Computed values

cubic MoMnIrGe in F-43m was studied in DFT (r2SCAN), where its 4d-projected local density of states at the Fermi level per eV per molybdenum atom equals 0.69, its 3d-projected local density of states at the Fermi level per eV per manganese atom equals 0.12, its 5d-projected local density of states at the Fermi level per eV per iridium atom equals 0.30, its 4s-projected local density of states at the Fermi level per eV per germanium atom equals 0.018 and its 4p-projected local density of states at the Fermi level per eV per germanium atom equals 0.091.
Within r2SCAN+rVV10 with HSE06 band edges, Be vacancy in K4BeP2 in R-3m is found to have a charge-state transition level (2+/1+) referenced to the VBM of 0.10 eV, a charge-state transition level (2+/1+) under the CBM of 1.79 eV, a charge-state transition level (1+/0) referenced to the VBM of 1.00 eV and a charge-state transition level (1+/0) under the CBM of 0.89 eV.
a film of silver (111) on lanthanum scandate (001) (orthorhombic perovskite structure) was studied in r2SCAN+rVV10 (remark: this method failed a lab check: a work of adhesion's change between two substrates), where its work of separation equals 0.83 J/m^2, its adhesion work (no more than twice the surface energy of the metal) equals 0.83 J/m^2 and its Young's contact angle equals 109 degrees.
Within DFT (r2SCAN), eta-MgZn2 in P63/mmc is found to have an optical dielectric constant (real part, 633 nm) of -31 and an ε2 at 633 nm of 41.
Within DFT (r2SCAN), trigonal Tl3AcOs2O9 in P-3m1 is found to have a DOS at the Fermi level (SOC included) of 0.39 per eV per atom.
the (11-20) hexagonal MgV4GaC2 surface in P-6m2 (7.3-Å-thick slab) was studied in r2SCAN+D3(BJ)-ATM, where its surface formation energy equals 2.91 J/m^2.
Within DFT (r2SCAN), rhombohedral RbPuF6 in R-3 is found to have a magnetic moment of 0.38 μB per atom.
monoclinic Ta2Zr2S6TeSe in Cm was studied in hybrid DFT (HSE06), where its volume per atom equals 24.8 Å3/atom.
Within hybrid DFT (HSE06), orthorhombic Cs3PtO2 in Pnnm is found to have a calculated VBM–CBM gap of 1.54 eV.
Within DFT (r2SCAN), orthorhombic Ba4ZnAl3 in Pmm2 is found to have a dNN(Zn–Al) of 2.52 Å, a dNN(Al–Al) of 2.61 Å, a dNN(Ba–Zn) of 3.44 Å and a dNN(Ba–Al) of 3.46 Å.
AuRuF6 in C2/m was studied in hybrid DFT (HSE06), where its calculated VBM–CBM gap equals 1.23 eV.
Within DFT (r2SCAN), tetragonal SrLa4Ag5 in P4/mmm is found to have a 5d orbital population per La atom (occupied states) of 2.3, a barycentre of the filled part of the La 5d band referenced to the Fermi energy of -1.71 eV, a 4f orbital population per La atom (occupied states) of 0.1, a barycentre of the filled part of the La 4f band referenced to the Fermi energy of -1.53 eV, a 4d orbital population per Ag atom (occupied states) of 9.8 and a barycentre of the filled part of the Ag 4d band referenced to the Fermi energy of -5.02 eV.
Within r2SCAN+rVV10, tetragonal BaIn2Bi in P4/mmm is found to have an interband imaginary permittivity ε″ at 3 eV of 7.5 and an interband imaginary permittivity ε″ at 5 eV of 4.5.
A sodium-for-zinc substitution in wurtzite ZnO in P63mc (1 out of 18) was studied in DFT (PBEsol) (remark: doubtful), where its net spin magnetization integrated over the cell equals 0.077 μB and its highest spin magnetic moment among all atomic sites equals 0.005 μB.
rhombohedral Mg5Mn2Se3Te4 in R3m was studied in DFT (r2SCAN), where its volume per atom equals 30.0 Å3/atom.
Within hybrid DFT (HSE06), tetragonal Na2LiNbS4 in P-42m is found to have a calculated Eg^dir of 3.966 eV.
An arsenic-for-selenium substitution in monoclinic Sr2Si2Se5 in P21/c (4e (0.09, 0.08, 0.94)) was studied in r2SCAN+rVV10 with HSE06 band edges, where its ZPL position for electron capture by a center of charge 0 equals 1.91 eV, its reorganisation energy λ for electron capture by a centre of charge 0 equals 0.43 eV, its mean phonon energy of the q → q − 1 electron-capture transition with q = 0 equals 29 meV, its lower bound on the Huang–Rhys factor S for electron capture in charge state 0 equals 14.7, its classical barrier for nonradiative electron capture in the 0 charge state equals 1.26 eV and its PL band maximum ħω_max for radiative capture of a CBM electron in charge state 0 equals 1.48 eV.
rhombohedral Ba4RhRe2O12 in R3m was studied in hybrid DFT (HSE06), where its calculated VBM–CBM gap equals 0.73 eV.
Within HSEsol, GdFeO3-type BaZrS3 is found to have a formation energy of -2.08 eV atom⁻¹.
the silver sulfate (011)/cobalt aluminate (110) interface was studied in r2SCAN+rVV10, where its work of separation equals 1.42 J/m^2, its d_min (film–substrate) equals 1.90 Å and its interfacial dipole equals -0.922 eV.
Within LAK, monoclinic K5SiP3 in P21/c is found to have a volume per atom of 28.1 Å3/atom.
Within r2SCAN+rVV10 with HSE06 band edges, a film of sodium chloride (110) on gallium antimonide (110), lattice match 2 is found to have a band offset VBM(NaCl) − VBM(GaSb) of -3.96 eV and a band offset CBM(NaCl) − CBM(GaSb) of 2.12 eV.
Within r2SCAN+rVV10 shifted to the HSE06 gap, orthorhombic Rb2NaTlP2 in Ibam is found to have a calculated absorption edge offset above Eg of 0.21 eV, a direct absorption onset at α = 10 μm⁻¹ of 1.97 eV, a direct absorption coefficient at 589 nm of 12 per μm and an ideal solar cell efficiency η (thickness L = 0.5 μm, direct absorption) of 27.5 %.
tetragonal Mn5Ir4 in I4/mmm was studied in DFT (PBEsol) (remark: not the ground state; doubtful), where its lattice constant a equals 7.919 Å, its unit-cell edge length c equals 3.669 Å, its theoretical density equals 15.06 g cm⁻³, its nearest-neighbor distance averaged over all atoms equals 2.586 Å, its minimum first-shell distance around Ir equals 2.589 Å and its distance from iridium to the furthest atom in its first coordination sphere equals 2.655 Å.